Computed values

[r2SCAN with HSE06's shift] glassy AlHfLaOx (Al:Hf:La = 54:36:10) (remark: a learned potential made the glass): calculated Eg (Tauc) = 5.798 eV, refractive index (633 nm) = 1.893
[r2SCAN with HSE06's shift] glassy Ag–Si–Te–Se (13 at.% Ag, 10 at.% Si, 67 at.% Te and 10 at.% Se) (remark: a learned potential made the glass; this method failed a lab check: Tauc gap, between like materials): calculated Eg (Tauc) = 0.551 eV
[r2SCAN with HSE06's shift] amorphous As23S69Se8 (remark: a learned potential made the glass; this method failed a lab check: Tauc gap, between like materials): calculated Eg (Tauc) = 2.16 eV
[r2SCAN with HSE06's shift] glassy TaAlHfOx (Ta:Al:Hf = 59:25:16) (remark: a learned potential made the glass): calculated Eg (Tauc) = 4.824 eV, refractive index (633 nm) = 1.979
[r2SCAN with HSE06's shift] glassy HfZrYOx (Hf:Zr:Y = 61:32:7) (remark: a learned potential made the glass): calculated Eg (Tauc) = 5.328 eV, refractive index (633 nm) = 2.114
[r2SCAN with HSE06's shift] glassy TaScOx (Ta:Sc = 56:44) (remark: a learned potential made the glass): calculated Eg (Tauc) = 4.78 eV, refractive index (633 nm) = 2.122
[r2SCAN with HSE06's shift] glassy AlSiHfOx (Al:Si:Hf = 73:17:10) (remark: a learned potential made the glass): calculated Eg (Tauc) = 6.07 eV, refractive index (633 nm) = 1.692
[r2SCAN with HSE06's shift] glassy Si-Ba-O-N (cation ratio Si:Ba = 73:27, N/(N+O) = 0.11) (remark: a learned potential made the glass): calculated Eg (Tauc) = 5.647 eV, refractive index (633 nm) = 1.647
[r2SCAN with HSE06's shift] glassy Ge–As–Te–Se (42 at.% Ge, 7 at.% As, 29 at.% Te and 22 at.% Se) (remark: a learned potential made the glass; this method failed a lab check: Tauc gap, between like materials): calculated Eg (Tauc) = 0.583 eV
[r2SCAN with HSE06's shift] glassy Si-Sr-O-N (cation ratio Si:Sr = 69:31, N/(N+O) = 0.3) (remark: a learned potential made the glass): calculated Eg (Tauc) = 5.290 eV, refractive index (633 nm) = 1.734
[r2SCAN with HSE06's shift] glassy HfLuAlTaOx (Hf:Lu:Al:Ta = 65:15:12:8) (remark: a learned potential made the glass): calculated Eg (Tauc) = 5.242 eV, refractive index (633 nm) = 2.059
[r2SCAN with HSE06's shift] glassy HfLaTaOx (Hf:La:Ta = 63:32:5) (remark: a learned potential made the glass): calculated Eg (Tauc) = 5.345 eV, refractive index (633 nm) = 2.065